First-principles data

r²SCAN+rVV10 gives YAlS3 (Ama2) a conduction-band mass along the layers of 0.52 m0, a density of states effective mass for electrons of 1.2 m0, an electron effective density of states (Nc) at room temperature of 3.2e+19 per cm³, an energy separation between the two lowest conduction bands of 0.00 eV, an effective hole mass of 1.9 m0 and an in-plane effective mass of holes of 3.9 m0.